compound  symmetry  system  functional  remark  result
Pd₄Ga₃Si  R3, No. 146  -  r2SCAN  -  energy above the convex hull 9 meV/atom; energy of cohesion 4.31 eV atom⁻¹; total DOS at the Fermi energy 0.19 per eV per atom; γ_band 3.60 mJ/(mol K²); volumetric mass density 9.46 g/cm^3
glassy indium zinc oxide (Zn/(In+Zn) = 0.26)  -  -  r2SCAN+rVV10  a learned potential made the glass  S_vib(300 K) 2.77 k_B per atom; zero-point vibrational energy (ZPVE) 58.7 meV/atom
Ca₈RhSn₂  C2/m, No. 12  -  r2SCAN  -  energy above the convex hull 53 meV/atom; energy of cohesion 3.08 eV atom⁻¹; total DOS at the Fermi energy 0.47 per eV per atom; γ_band 12.3 mJ/(mol K²); volumetric mass density 3.25 g/cm^3; ΔEf with SOC -0.479 eV atom⁻¹
TiPd₂Pt₅  Pbam, No. 55  -  r2SCAN  -  energy above the convex hull 33 meV/atom; energy of cohesion 5.64 eV atom⁻¹; total DOS at the Fermi energy 0.82 per eV per atom; γ_band 15.44 mJ/(mol K²); volumetric mass density 17 g/cm^3; ΔEf with SOC -0.461 eV atom⁻¹
ZrTi₂O  Cmmm, No. 65  -  r2SCAN, harmonic  -  r2SCAN first phonon gap ω_top/ω_bottom (no gap = 1) 1.05; zero-point energy (r2SCAN) 51.0 meV/atom; vib. entropy (298 K, r2SCAN) 89.2 J/(mol K)
V₅S₈  C2/m, No. 12  -  PBEsol+DMFT  -  γel 67.16 mJ/(mol K²)
Ra₃In₂O₅Cl₂  I4/mmm, No. 139  -  r2SCAN  -  S_vib(50 K) 50 J/(mol K); S_vib(100 K) 142 J/(mol K); S_vib(200 K) 287 J/(mol K); S_vib(298 K) 389 J/(mol K); S_vib(600 K) 586 J/(mol K); S_vib(1000 K) 736 J/(mol K)
La₂Rh₃ZnP₄  P-4m2, No. 115  -  r2SCAN  -  energy above the convex hull 42 meV/atom; energy of cohesion 5.04 eV atom⁻¹; total DOS at the Fermi energy 0.31 per eV per atom; γ_band 7.4 mJ/(mol K²); volumetric mass density 7.46 g/cm^3
glassy Si₀.₅₈Al₀.₃₃Ti₀.₀₉Ox  -  -  r2SCAN+rVV10  a learned potential made the glass  S_vib(300 K) 1.74 k_B per atom; zero-point vibrational energy (ZPVE) 97.7 meV/atom
Pd₂PtAu₈  C2/m, No. 12  -  r2SCAN  -  energy above the convex hull 18 meV/atom; energy of cohesion 3.80 eV atom⁻¹; total DOS at the Fermi energy 0.28 per eV per atom; γ_band 7.4 mJ/(mol K²); volumetric mass density 17.84 g/cm^3; ΔEf with SOC -0.055 eV atom⁻¹
SrAl₂Ge₂O₈  P-3, No. 147  -  r2SCAN  -  CV at 50 K 40 J/(mol K); CV at 100 K 99 J/(mol K); CV at 200 K 178 J/(mol K); CV at 298 K 226 J/(mol K); CV at 600 K 290 J/(mol K); CV at 1000 K 311 J/(mol K)
Sc4Au2ZnGa  R-3m  -  r2SCAN  -  energy above the convex hull 26 meV/atom; energy of cohesion 4.10 eV atom⁻¹; total DOS at the Fermi energy 0.63 per eV per atom; γ_band 11.84 mJ/(mol K²); volumetric mass density 7.70 g/cm^3; ΔEf with SOC -0.708 eV atom⁻¹
Ni₈Te  I4/mmm, No. 139  -  PBEsol+DMFT  -  γel 66.114 mJ/(mol K²)
amorphous Hf54Al46 oxynitride with 50% N  -  -  r2SCAN+rVV10  a learned potential made the glass  S_vib(300 K) 2.10 k_B per atom; zero-point vibrational energy (ZPVE) 78.1 meV/atom
CaBe2As2  P-3m1  -  PBEsol  -  298.15 K entropy 121.05 J/(mol K)
PdNiP  P4/nmm  -  PBEsol+DMFT  -  γel 4.311 mJ/(mol K²)
KCm₂F₈  C2/m, No. 12  -  r2SCAN  -  energy above the convex hull 0.0 meV/atom; energy of cohesion 5.15 eV atom⁻¹; total DOS at the Fermi energy 0.63 per eV per atom; γ_band 1.80 ×10⁻⁴ k_B/K per atom; volumetric mass density 6.94 g/cm^3; net magnetic moment 13 μB per formula unit
Fe₅W₃B₈  C2, No. 5  -  PBEsol+DMFT  -  γel 137.66 mJ/(mol K²)
Cu₂Sb with 2/8 of the Sb sublattice occupied by Al  -  -  r2SCAN  it fails the test of stability  reaction volume change ΔV/V0 (elements → compound) -8.55 %; ΔfH 0.0232 eV/atom; formation energy relative to competing phases 0.090 eV/atom
La4GePSe2  P2/m  -  r2SCAN+rVV10  -  energy above the convex hull 0.0 meV/atom; energy of cohesion 5.65 eV atom⁻¹; total DOS at the Fermi energy 0.27 per eV per atom; γ_band 5.20 mJ/(mol K²); volumetric mass density 5.89 g/cm^3
SrCaCo₄Ge₄  Cmmm, No. 65  -  PBEsol+DMFT  -  γel 13.03 mJ/(mol K²)
Ti₄CO₅  C2/m, No. 12  (100) face, 6.1 Å film  PBEsol+DMFT  -  γel 5.55 mJ/(mol K²)
Ba3PdAl10O20  C2/m  -  r2SCAN  -  S_vib(50 K) 37 J/(mol K); S_vib(100 K) 129 J/(mol K); S_vib(200 K) 347 J/(mol K); S_vib(298 K) 551 J/(mol K); S_vib(600 K) 1027 J/(mol K); S_vib(1000 K) 1431 J/(mol K)
SrRuGa₄  Pmma, No. 51  -  r2SCAN  -  energy above the convex hull 99 meV/atom; energy of cohesion 3.66 eV atom⁻¹; total DOS at the Fermi energy 0.45 per eV per atom; γ_band 6.42 mJ/(mol K²); volumetric mass density 6.59 g/cm^3